Calculated properties

RuPdCaSi$_{2}$ (F222) | rMS-RPBEl | unit cell volume (Z = 4) 340.9 Å³